Computed values

* MnRu3Ga4 (space group P4/mmm, tetragonal): DFT-PBEsol unit cell volume 106.0 Å³, number of atoms in the cell 8
* Rh2TiTe3 (space group P21/m, monoclinic): r2SCAN+rVV10 conventional cell volume (Z = 2) 286.6 Å³, volume per atom 23.88 Å³
* NbV3O8 (space group C2/m): MACE-MPA-0 (machine-learned potential) unit cell volume 264.5 Å³, number of formula units Z 2, volume per atom 11.02 Å³
* Li4Np3S8 (space group R-3m, rhombohedral): DFT-r2SCAN volume of the conventional unit cell (hexagonal axes) 1046 Å³, number of formula units Z 3
* TiTaCoAl3 (space group Amm2, orthorhombic): DFT-PBEsol unit-cell volume (12 atoms) 175.4 Å³, volume per atom 14.62 Å³
* C4H5DyN2O7S (space group P21/c, monoclinic): r2SCAN+rVV10 unit cell volume 808.8 Å³, number of atoms in the cell 80
* NiFe (space group P-6m2, hexagonal): EAM (force field) conventional cell volume 22.61 Å³, number of atoms in the cell 2
* FeGa2Se4 (space group P-42m, tetragonal): r2SCAN+rVV10 unit cell volume 166.5 Å³, number of formula units Z 1, volume per atom 23.78 Å³